First-principles data

1. KRbMnF5 (Pmmm): DFT-PBEsol net moment 0.5 μB per atom
2. monoclinic Na2NdAcTe4 (P2/m): r2SCAN+rVV10 distance to the next valence band 0.00 eV
3. CaB4O7 (Pmn21), Ge on B's site, site 4b at 0.12 0.67 0.49, in the growth that favours it most: r2SCAN with HSE06 band edges formation energy with Fermi level at valence band top (charge 0) 4.50 eV, formation energy with Fermi level at valence band top (charge -1) 8.54 eV, formation energy with Fermi level at valence band top (charge -2) 16.38 eV, formation energy with Fermi level at valence band top (charge -3) 22.70 eV
4. hexagonal VPt3 (P63/mmc), spin-restricted: DFT-r2SCAN density of states within about 0.2 eV of the Fermi level 1.159 states/eV per atom, energy relative to the ferromagnetic start 108.3 meV per V atom
5. monoclinic Ba2Cu2ThS5 (C2/m), (1 0 0) slab, outermost layer Ba, subsurface S: DFT-r2SCAN outer atoms move out from slab middle (Ba) -0.46 Å
6. LiZnP(110) deposited on tetragonal GeO2(110): r2SCAN+rVV10 work of separation 0.663 J/m², shortest distance across 1.96 Å, interface dipole -2.24 eV
7. LaCeSi (I4/mmm): DFT-r2SCAN unscreened plasma energy of free electrons 2.25 eV, least unscreened plasma energy over polarisations 1.73 eV, lowest plasmon 12.72 eV, sunlight absorbed by an opaque piece 44 %, daylight through a 10 nm film 24 %, width of hyperbolic range 0.00 eV
8. orthorhombic Sr2ScAlO5 (Ima2): DFT-r2SCAN shear modulus 69.7 GPa, Young's modulus 176 GPa, Poisson ratio 0.26, density 4.39 g/cm³, hydrostatic bulk modulus 120 GPa, universal anisotropy index 0.14
9. Y2Si4CN6 (P21/c): DFT-r2SCAN volume 12 Å³ per atom
10. Mg5AgIn4 (P4/mmm), (110) surface, 9.2 Å film: HSEsol (remark: doubtful: it includes the strain energy of another functional's geometry) surface energy 0.8 J/m²
11. orthorhombic NiZrSnS3 (Cmcm): r2SCAN+rVV10 shear modulus 28.4 GPa, Young's modulus 69.2 GPa, Poisson ratio 0.22, density 5.19 g/cm³, hydrostatic bulk modulus 32.7 GPa, universal anisotropy index 3.1
12. rhombohedral GaF3·3H2O (R3m): r2SCAN+rVV10 energy above hull 0.0 meV/atom, cohesive energy 3.84 eV/atom, density 2.68 g/cm³
13. monoclinic Ba5PtN (C2/c): DFT-r2SCAN field gradient Vzz (N) 0.65 ×10²¹ V/m², field gradient's asymmetry (N) 0.56, quadrupole coupling size (N) 0.323 MHz, highest NQR line (N) 0.288 MHz
14. tetragonal Na2CaV4O12 (P4/nbm): DFT-r2SCAN hole mass (in the ab plane) 13 m_e, hole mass (along c) 1.9 m_e
15. rhombohedral Ag4CuCl5 (R3m): r2SCAN+rVV10 energy above hull 89 meV/atom, cohesive energy 2.91 eV/atom, density 4.76 g/cm³
16. tetragonal LaTiPt2Zn (I-4m2), +1.5% biaxial strain parallel to (100): DFT-HSE06 calculated band gap 0.0 eV
17. ZrSbS4 (C2/m): r2SCAN+rVV10 elastic constant (C46) -17.8 GPa
18. orthorhombic ScVO4 (Cmcm), H_i, growth conditions most conducive to defect formation: r2SCAN with HSE06 band edges formation energy with Fermi level at valence band top (charge +1) -2.44 eV, formation energy with Fermi level at valence band top (charge 0) 1.01 eV, formation energy with Fermi level at valence band top (charge -1) 6.37 eV
19. Na2Pd3O4 (Immm), at 300 K: DFT-r2SCAN median speed (heat carriers along the best direction) 2.5 km/s, median lifetime (heat carriers along the best direction) 11 ps
20. Pd9AgSb2 (P4/mmm): DFT-r2SCAN states at Fermi level with spin-orbit coupling 0.48 per eV per atom
21. tetragonal Ba2ZnN2 (I4/mmm), electron transport: HSE06 + spin-orbit coupling Seebeck coefficient at 900 K (doping 1e+18 per cm³) -647 μV/K, Seebeck coefficient at 900 K (doping 1e+19 per cm³) -458 μV/K, Seebeck coefficient at 900 K (doping 1e+20 per cm³) -264 μV/K, Seebeck coefficient at 900 K (doping 1e+21 per cm³) -96 μV/K
22. rhombohedral Lu2CBr2 (R-3m): r2SCAN+rVV10 electron density of states mass 2.2 m_e, effective density of conduction states at 300 K 8.1e+19 per cm³, distance to the next conduction band 3.39 eV, hole mass 1.6 m_e, hole density of states mass 3.1 m_e, effective density of valence states at 300 K 1.4e+20 per cm³
23. RbSrInBr6 (P-31c): DFT-HSE06 calculated least direct gap 4.13 eV, calculated band gap with spin-orbit coupling 4.03 eV
24. trigonal WMoSe4 (P-3m1): r2SCAN and r2SCAN+rVV10 electronic permittivity 12.3, ionic permittivity 0.22, refractive index 3.51, birefringence 1.338, reflectance below the gap 0.309, electronic polarisability 23.4 Å³ per formula unit
25. tetragonal RbBiF6 (P42/mcm): DFT-r2SCAN distance to the next valence band 0.00 eV
26. Al0.6La0.24Ca0.16O1.42 glass: r2SCAN+rVV10 (remark: a learned potential made the glass; this method failed its lab check; its conductivities tend to be low) Allen-Feldman thermal conductivity (600 K) 1.04 W/(m K)
27. orthorhombic Hg4S3Te (Pmn21): PET-MAD-S 1.6 (machine-learned potential) shear modulus (Hill average) 13.30 GPa, Young's modulus (Hill average) 36.64 GPa, highest zone-centre vibration of the computed cell 267.4 cm⁻¹, Poisson's ratio (Hill average) 0.378, longitudinal speed of sound in a polycrystal 2.993 km/s, transverse speed of sound in a polycrystal 1.328 km/s
28. zinc-blende ZnS, O hopping between interstitial positions, neutral: DFT-r2SCAN migration barrier (in all three dimensions) 1.45 eV
29. rhombohedral CsRbHCl (R3m): r2SCAN+rVV10 mean electron mass 0.54 electron masses
30. orthorhombic Y3RhIr2Zn2Sn (Amm2): DFT-r2SCAN field gradient Vzz (Sn) 2.15 ×10²¹ V/m²
31. In0.17Ag0.05As0.21Se0.57 glass: r2SCAN+rVV10 (remark: a learned potential made the glass; its conductivities tend to be high) Cahill-Pohl minimum thermal conductivity at 300 K 0.31 W/(m K), Cahill-Pohl minimum thermal conductivity at high temperature 0.32 W/(m K), longitudinal speed of sound 2.58 km/s, transverse speed of sound 1.33 km/s
32. orthorhombic ScAuGa (Pnma): DFT-r2SCAN interband ε2 (0.5 eV) 31, interband ε2 (0.75 eV) 33, interband ε2 (1 eV) 30, interband ε2 (1.25 eV) 18, interband ε2 (1.5 eV) 18, interband ε2 (2 eV) 16